DFT results

DFT-PBE gives CuIr3 (P-6m2) a volume of the unit cell (4 atoms) of 56.23 Å³.

AM05 gives Mn2PtNi5 (P4/mmm) a volume of the unit cell of 91.26 Å³ and a number of atoms in the cell of 8.

rVV10 gives Sn3STe3Se2 (P1) a unit-cell volume (9 atoms) of 261.5 Å³.

r2SCAN+rVV10 gives AuCsSe (Cmcm) a unit cell volume of 418.1 Å³, a number of formula units Z of 4 and a volume per atom of 34.84 Å³.